1. cubic SrVO3 (Pm-3m): PBEsol+DMFT at 600 K magnetic-ion share of the DOS at whichever edge of that gap has the smaller share 0.00 %